DFT results

| formula | symmetry | case | method | remark | result |
|---|---|---|---|---|---|
| ZnBa2 | I4/mmm, tetragonal | - | HSE06 | - | D(E) averaged from about 0.4 eV below to about 0.4 eV above E_F 0.793 states/eV per atom |
| Ir6YCaB4 | Pmmm, orthorhombic | - | r2SCAN | - | site-projected magnetic moment of Y 0.11 μB |
| Sc2AsS | R-3m, rhombohedral | - | r2SCAN, from the Fermi surface | - | mean plasma frequency 4.89 eV |
| CdHgTe2 | R3m, rhombohedral | p-type transport | HSE06 with spin–orbit coupling | - | largest ratio of power factor to scattering time at 300 K 5.0 ×10¹⁰ W/(m K² s); largest ratio of power factor to scattering time at 600 K 14 ×10¹⁰ W/(m K² s); largest ratio of power factor to scattering time at 900 K 26 ×10¹⁰ W/(m K² s) |
| Np2LiNa3O6 | C2/m, monoclinic | - | r2SCAN+U | - | volume 13.7 A^3/atom |
| monolayer MoSSe (Se side down) on Mo(111) | - | - | r2SCAN+rVV10 with HSE06 band edges | this method failed a lab check: a barrier's change between two contacts, against spectra | Schottky barrier Φ_n 0.747 eV; Schottky barrier Φ_p 1.20 eV |
| Ga3La4Si | Pmm2, orthorhombic | - | r2SCAN | - | elastic stiffness C44 27.4 GPa; elastic stiffness C55 20.7 GPa; elastic stiffness C66 50.1 GPa |
| In2YRbCl6 | R3, rhombohedral | - | PBEsol | - | lowest optical-branch frequency at the BZ center (negative for an imaginary mode) 42.31 cm-1; ε_∞ (isotropic average) 3.351; direction-averaged n(0) 1.831; refractive index difference n_e − n_o -0.037 |
| AlPt6Ba2Ge | C2/m, monoclinic | - | r2SCAN | - | calculated energy gap 0.00 eV |
| Al5ZnS8 | F-43m, cubic | Cl_S (next to 3 Al and 1 Zn), 1 in 32 | r2SCAN | - | substitutional energy 0.79 eV |
| CuLi4NBrCl | Imm2, orthorhombic | - | MACE-MPA-0+D3(BJ) (machine-learned potential) | - | bulk elastic modulus 36 GPa |
| NbTaHfN3 | P3m1, trigonal | - | PET-OMat-S (machine-learned potential) | without LO-TO splitting | highest phonon wavenumber at q = 0 (without LO–TO splitting) 531 cm-1 |
| MgRh5 | R32 | at 12 GPa | HISS | - | volume 13.1 A^3/atom |
| CuLiNaH3 | P2_1/m, monoclinic | - | r2SCAN | - | average electron effective mass 0.60 m_e |
| FeW3P6O24 | P1, triclinic | - | r2SCAN+U | - | mean Bader basin volume V_Bader of Fe 7.3 Å3; mean Bader basin volume V_Bader of W 9.6 Å3; mean Bader basin volume V_Bader of P 2.8 Å3; mean Bader basin volume V_Bader of O 16.1 Å3 |
| (10-1) Na2MnN4H8 surface | P2_1/c, monoclinic | terminated by H over H and Mn | r2SCAN | - | onset of empty surface states below the bulk CB edge 0.25 eV; tensile surface stress τ averaged over in-plane directions 0.2 N/m |
| AuNb2C | R-3m, rhombohedral | +1.5% biaxial strain in the (10-10) plane | HSE06 | without LO-TO splitting | highest phonon wavenumber at q = 0 (without LO–TO splitting) 671 cm-1 |
| ZrBaSi2O7 | P2_1/c, monoclinic | at 600 K | r2SCAN | - | upper cut-off frequency enclosing 50% of the integrated spectral thermal conductivity κ(ω) for 100 nm grains 55 cm-1; upper cut-off frequency enclosing 90% of the integrated spectral thermal conductivity κ(ω) for 100 nm grains 249 cm-1 |
| (011) Zn3(HPO4)(SeO3)2·H2O surface | P-1, triclinic | terminated by ZnHSe over O, from the bulk band edges | HSE06 | - | E_vac − E_VBM 7.76 eV |
| Fe4VTi5 | P4/mmm, tetragonal | - | r2SCAN | - | max. atomic-sphere spin moment m_s 1.81 μB |
| MnAgCsTe3 | P2_1/m, monoclinic | - | r2SCAN+rVV10 | - | electronic density of states at the Fermi level N(E_F) 0.39 per eV per atom |
| Ti4Sn2N | Pbam | - | r2SCAN | - | absorptive part ε_2 of the interband dielectric function averaged from 800 to 2500 nm 26 |
| (011) Mo3W4Nb surface | Pmmm, orthorhombic | terminated by NbW over WMo and, on the other side, terminated by WMo over WMo and WMo | r2SCAN | - | avg. surface energy γ_s 3.63 J m-2; mean surface stress (f_xx + f_yy)/2 (tension positive) 3.4 N/m |
| CrMnTl2S4 | Fddd, orthorhombic | - | r2SCAN+rVV10 shifted to the HSE06 gap | - | long-wavelength limit of the optical refractive index n_∞ 2.72; high-frequency dielectric constant 7.38; n(589 nm) 3.39; double refraction at long wavelengths 0.228; optical birefringence at 589 nm 1.452; photon energy at which the direct absorption coefficient reaches 1 μm⁻¹ 1.59 eV |